DFT-r2SCAN gives Bi₁₆GaO₅₆Sn₁₅ (P1̄) (remark: the magnetic order is undecided) a total spin moment of 1.00 μB/formula unit.
DFT-HSE06 predicts that F₆FeMn (R3̄) (remark: not the ground state) has a total magnetic moment of 9.00 μB per formula unit.
DFT-PBEsol predicts that NpB6 (P4/mmm) has a total spin moment per formula unit of 0.00 μB.
DFT-r2SCAN gives Cs2SrIrO6 (Fm-3m) a total spin moment of 0.88 μB per formula unit.